Simulation summary

formula; space group; system; functional; remark; result
Rb2MoBr2F4; I4/mmm, tetragonal; -; r2SCAN+U+rVV10; -; magnetization M 0.22 μB per atom
PbNiUO6; P312, trigonal; -; r2SCAN+U shifted to the HSE06 gap; -; "theoretical absorption threshold measured from the band-gap energy 0.12 eV; absorption threshold for vertical transitions at α = 10 μm⁻¹ 3.11 eV; linear absorption coefficient (direct transitions, 589 nm) 0.00 per μm; ideal solar cell efficiency for a 0.5 μm thick absorber with direct absorption only 11.1 %"
GeSb4Se4; P-3m1, trigonal; -; r2SCAN+rVV10; -; "shear modulus of elasticity 20 GPa; elastic modulus (E) 50 GPa"
Ba2Au6Si3; P-62m, hexagonal; -; r²SCAN; -; "C11 127 GPa; C12 66.9 GPa; C13 47.0 GPa; C33 115 GPa; C44 10.5 GPa"
CuGePS; R3m, rhombohedral; V_Cu center, Δμ at the growth limit of lowest defect ΔHf; r2SCAN with HSE06 band edges; -; midgap formation energy 0.54 eV
BaCa2P2; P-3m1; -; HSE; -; cell volume per atom 30.8 Å³/atom
NaCr5Se8; C2/m; -; r2SCAN shifted to the HSE06 gap; -; "theoretical absorption threshold measured from the band-gap energy 0.28 eV; absorption threshold for vertical transitions at α = 10 μm⁻¹ 1.32 eV; linear absorption coefficient (direct transitions, 589 nm) 29 per μm; ideal solar cell efficiency for a 0.5 μm thick absorber with direct absorption only 21.0 %"
AgCd2InSe4; I-42m, tetragonal; -; AM05; without LO-TO splitting; highest optical phonon frequency at Γ 205 cm^-1
LiZrRhGe; F-43m, cubic; -; vdW-DF-C09; doubtful; electron effective mass m* 4.91 m_0
C11H8O4; P-1; -; r2SCAN+rVV10; -; "⟨V_Bader⟩(C) 9.2 Å3; ⟨V_Bader⟩(H) 6.0 Å3; ⟨V_Bader⟩(O) 15.3 Å3"
Y2TiRh5B2; P4/mbm; -; r²SCAN; -; "bare Drude plasma energy 3.41 eV; minimum unscreened plasma energy over polarizations 1.88 eV; lowest bulk plasmon energy 12.94 eV; αs (opaque sample) 47 %; luminous transmittance T_lum for a 10 nm thin film 27 %; width of the hyperbolic frequency range 0.00 eV"
Ba3IrO6; C2/m; -; GGA-PBEsol; not the ground state; "density of states within about 0.2 eV of the Fermi energy 0.330 states/eV per atom; spin polarisation near the Fermi level 73.18 %; largest single-site spin moment (m_max) 1.254 μB"
cuprite cuprous oxide; -; interstitial ruthenium diffusion, 1+ charge state, unpaired electrons: 3; r²SCAN; "The search reached its limit of time before it had tried every likely hop, so a lower path is likelier than usual; The lowest form's or the saddle's largest moves, in the smaller cell and then in HSE06, add up to over 0.8 Å, so HSE06's value is less sure"; migration barrier for 3D percolation 0.72 eV
Ba2Pt6InGa; R-3m, rhombohedral; -; r²SCAN; -; "CIELAB lightness L* 76; a* 1; CIE b* -2; CIELAB chroma C* 2"
Cr2Co21B6; Fm-3m, cubic; -; r²SCAN; -; "shortest Co–B bond length 2.06 Å; dNN(Co–Co) 2.34 Å; shortest Cr–Co bond length 2.36 Å"
AuInO2; R-3m, rhombohedral; at a temperature of 600 K; r²SCAN; -; "median heat-carrier MFP 29 nm; thermal-conductivity-weighted median phonon group velocity 2.3 km/s; median relaxation time of heat-carrying phonons 12 ps"
Ca3Pd4Ge2; C2/m, monoclinic; -; r²SCAN; -; "interband contribution to ε2 at 0.5 eV 61; interband contribution to ε2 at 0.75 eV 25; interband contribution to ε2 at 1 eV 25; interband contribution to ε2 at 1.25 eV 24; interband contribution to ε2 at 1.5 eV 21; interband contribution to ε2 at 2 eV 8.8"
cadmium polonide; F-43m, cubic; conduction electrons; r2SCAN + spin-orbit coupling; The undoped crystal's own electrons and holes change the coefficient by 10 μV/K or more up to 10¹⁸ per cm³ at 300 K, up to 10¹⁹ at 600 K and up to 10¹⁹ at 900 K, and the second set's often at heavier doping and lower temperature too. Those values hang on the gap, and on giving electrons and holes the same relaxation time. r2SCAN can close a real gap. HSE06 gives these bands no gap; "max. power factor/τ (T = 300 K) 1.1 ×10¹⁰ W/(m K² s); max. power factor/τ (T = 600 K) 3.1 ×10¹⁰ W/(m K² s); max. power factor/τ (T = 900 K) 9.0 ×10¹⁰ W/(m K² s)"
Li3MgV2Pd18; I4mm, tetragonal; -; SevenNet-0 (machine-learned potential); -; lowest zone-center optical phonon frequency (negative if imaginary) 34.37 cm^-1
Sr2Rh2Si; C2/c, monoclinic; -; r²SCAN; -; density of states at the Fermi level 0.53 per eV per atom
Sr2Ag4ZnAl3; P-4m2; -; r²SCAN; -; "shear modulus of elasticity 18.2 GPa; elastic modulus (E) 49.8 GPa; Poisson's coefficient ν 0.37; ρ_calc 5.68 g/cm3; bulk modulus B 61.9 GPa; AU 1.9"
amorphous Ge7Si40Te53 (at.%); -; -; r2SCAN with HSE06's shift; "a learned potential made the glass; this method failed a lab check: Tauc gap, between like materials"; theoretical optical band gap Eg from the Tauc plot 1.098 eV
Fm-3m Al(111) on C2/c Nb2O5(100); -; -; r2SCAN+rVV10; -; "minimum distance across the interface d_min 1.84 Å; interfacial dipole shift -0.854 eV"
SrMg3(CO3)4; R32, rhombohedral; -; r²SCAN; -; "electronic contribution to the dielectric constant 2.63; lattice contribution to the static dielectric constant 6.98; refraction index 1.62; optical anisotropy Δn 0.161; reflectivity below the band gap 0.056; optical polarizability 17.6 Å³ per formula unit"